Simulation summary

Q: What does r2SCAN+rVV10 shifted to the HSE06 gap give for C<sub>30</sub>H<sub>32</sub>N<sub>6</sub>O<sub>2</sub> (space group #2)?
A: The zero-frequency electronic refractive index is 1.79, the optical dielectric constant is 3.21, the n(589 nm) is 1.85, the optical anisotropy Δn in the long-wavelength limit is 0.400, the 589 nm birefringence is 0.472 and the Abbe value is 18.

Q: What does r2SCAN+rVV10 shifted to the HSE06 gap give for K<sub>4</sub>P<sub>21</sub>I (space group #63)?
A: The zero-frequency electronic refractive index is 2.51, the optical dielectric constant is 6.30, the n(589 nm) is 2.73, the optical anisotropy Δn in the long-wavelength limit is 0.224, the 589 nm birefringence is 0.279 and the optical absorption edge at 1 μm⁻¹ (direct transitions only) is 2.44 eV.

Task: estimate the r2SCAN+rVV10 shifted to the HSE06 gap result for C14H15N3OS2 (space group P-1).
Answer: zero-frequency electronic refractive index 1.85, optical dielectric constant 3.41, n(589 nm) 1.90, optical anisotropy Δn in the long-wavelength limit 0.261, 589 nm birefringence 0.298 and Abbe value 19

Task: estimate the r2SCAN shifted to the HSE06 gap result for SrMgB<sub>12</sub> (space group #123).
Answer: zero-frequency electronic refractive index 2.80, optical dielectric constant 7.87, n(589 nm) 3.06, optical anisotropy Δn in the long-wavelength limit 0.010, 589 nm birefringence 0.014 and optical absorption edge at 1 μm⁻¹ (direct transitions only) 2.49 eV

Q: What does r2SCAN+rVV10 shifted to the HSE06 gap give for Cs<sub>2</sub>Pd<sub>3</sub>Se<sub>4</sub> (space group #69)?
A: The zero-frequency electronic refractive index is 2.67, the optical dielectric constant is 7.11, the n(589 nm) is 3.30, the optical anisotropy Δn in the long-wavelength limit is 0.046, the 589 nm birefringence is 0.703 and the optical absorption edge at 1 μm⁻¹ (direct transitions only) is 2.08 eV.

Task: estimate the r2SCAN shifted to the HSE06 gap result for AgCuGeSe<sub>3</sub> (space group #9).
Answer: zero-frequency electronic refractive index 3.77, optical dielectric constant 14.2, n(589 nm) 2.97, optical anisotropy Δn in the long-wavelength limit 0.322, 589 nm birefringence 0.505 and optical absorption edge at 1 μm⁻¹ (direct transitions only) 0.46 eV

Task: estimate the r2SCAN+rVV10 shifted to the HSE06 gap result for Cs3AsCl6 (space group P21/c).
Answer: zero-frequency electronic refractive index 1.81, optical dielectric constant 3.27, n(589 nm) 1.86, optical anisotropy Δn in the long-wavelength limit 0.013, 589 nm birefringence 0.015 and Abbe value 20

Task: estimate the r2SCAN+rVV10 shifted to the HSE06 gap result for K<sub>6</sub>BaBr<sub>8</sub> (space group #225).
Answer: zero-frequency electronic refractive index 1.62, optical dielectric constant 2.61, n(589 nm) 1.64, Abbe value 37, optical absorption edge at 1 μm⁻¹ (direct transitions only) 5.77 eV and calculated absorption onset relative to the band gap 0.01 eV